Calculated properties

Y4Ru7Ge6 [Im-3m] | DFT-r2SCAN | formation energy: -0.6 eV/atom
C₆H₄AgN₅ [#2] | r2SCAN+rVV10 | bulk over shear modulus: 2.58 | longitudinal sound speed: 3.54 km/s | transverse sound speed: 1.79 km/s | mean sound speed: 2.01 km/s | Debye temperature: 275 K | minimum lattice thermal conductivity: 0.84 W/(m K)
thallium copper carbonate [#14] | DFT-r2SCAN | elastic constant (C46): -5.5 GPa
Fr₂CaSnCl₆ [#225] | r2SCAN+rVV10 | highest NQR line (Cl): 5.94 MHz
IrZnAs [#12] | DFT-r2SCAN | density: 11.23 g/cm³ | energy above competing phases: 201 meV/atom | cohesive energy: 4.05 eV/atom | states at Fermi level: 0.39 per eV per atom
SrCaBe₄Al₄N₈ [#83] | DFT-r2SCAN | volume: 10 Å³/atom
Li2BaSe2 [I4/mmm] | DFT-PBEsol | static dielectric constant: 17
ordered InSb₀.₁₂₅As₀.₈₇₅ [#216], (111) face, terminated by 4 As, with In beneath | r2SCAN+rVV10 | work function: 5.8 eV
rutile GeO2 [P42/mnm], Al on Ge's site next to As on Ge's site | DFT-HSE06 | binding energy (positive if they attract) (Fermi level at the valence band's top): 0.21 eV | binding energy (positive if they attract) (Fermi level at mid-gap): 0.45 eV | binding energy (positive if they attract) (Fermi level at the conduction band's bottom): 0.20 eV | binding energy (positive if they attract) (between neutral defects): 3.95 eV
Tl2ZrS3 [P21/m] | r2SCAN+rVV10 | mean on site force constant (Tl): 32 N/m | mean on site force constant (Zr): 156 N/m | mean on site force constant (S): 97 N/m
BaSn₀.₇Zr₀.₃(PO₄)₂ [#12], randomly mixed alloy | DFT-HSE06 | gaps to the conduction edge at other points (near k = (0.28, 0, −0.18)): 6.28 eV | gaps to the conduction edge at other points (zone-boundary point k = (0, 0, 0.5)): 6.33 eV
Bi₆MgO₈(SO₄)₂ [#5], N substituting for O, on the 4c site with fractional coordinates (0.12, 0.68, 0.17) | r2SCAN with HSE06 band edges | transition level above valence band (+3/+2): 0.39 eV | transition level below conduction band (+3/+2): 3.92 eV